Simulation summary

Task: estimate the r2SCAN meta-GGA result for BiPd2O4 (P-1).
Answer: bulk elastic modulus 105 GPa

Task: estimate the HSE06 hybrid DFT result for FeNi6Ge (P4/mmm).
Answer: calculated VBM–CBM gap 0.00 eV

Task: estimate the r2SCAN meta-GGA result for NaNpTiO5 (C2/c).
Answer: volume magnetization μ_0M 0.18 T

Q: What does r2SCAN meta-GGA give for BaCaAu2In2 (C2/m)?
A: The average DOS within approximately ±0.4 eV of the Fermi level is 0.615 states/eV per atom.

Task: estimate the HSE06 hybrid DFT result for Hf at the Sc position (Hf_Sc) in amorphous ScO (atomic ratio Sc:O = 40:60) (remark: this method missed its lab check; a learned potential made the glass; only 2 of 6 sites gave a value).
Answer: std. dev. over sites, vertical level vs. VBM, 0 → +1 0.13 eV

Task: estimate the WC result for ScFeSb (P63mc).
Answer: average DOS within approximately ±0.2 eV of the Fermi level 0.892 states/eV per atom, spin polarisation in the vicinity of the Fermi level -45.33 %, largest atomic spin magnetic moment 1.448 μB, MCA energy (positive for easy-axis anisotropy) 0.117 meV atom⁻¹, magnetocrystalline anisotropy constant K (K > 0 for an easy axis) 1.062 MJ/m³ and orbital moment m_orb of the most strongly magnetic element 0.083 μB

Task: estimate the r²SCAN+rVV10 result for Sr2Bi2Te5 (P-3m1).
Answer: V/N 36.0 Å³ per atom

Task: estimate the HSE06+SOC result for free holes in Ba3P3N7 (P2/c).
Answer: Seebeck coefficient α for a doping density of 1e+18/cm³ at 300 K 650 uV/K, Seebeck coefficient α for a doping density of 1e+19/cm³ at 300 K 452 uV/K, Seebeck coefficient α for a doping density of 1e+20/cm³ at 300 K 256 uV/K and Seebeck coefficient α for a doping density of 1e+21/cm³ at 300 K 79 uV/K

Q: What does DD-r²SCANH give for Bi at the Ge position (Bi_Ge) (4-fold site) in Ge3N4 (I41/amd) (on 1 of 12 sublattice sites)?
A: The calculated electronic gap between occupied and empty levels is 0.000 eV.

Q: What does HSE06+SOC give for free holes in CdGeAsP (I212121)?
A: The maximum S²σ/τ at 300 K for abs(S) ≥ 100 μV/K is 6.9 ×10¹⁰ W/(m K² s) and the maximum S²σ/τ at 600 K for abs(S) ≥ 100 μV/K is 29 ×10¹⁰ W/(m K² s).

Q: What does HSEsol give for Ti2Pt2NiCuAl2 (P-4m2) (-2% axial strain in the [001] direction)?
A: The calculated VBM–CBM gap is 0.00 eV.

Q: What does r2SCAN meta-GGA give for FeCoAlSi (F-43m)?
A: The real part of the dielectric function at 633 nm is 5.9 and the ε_2 at 633 nm is 19.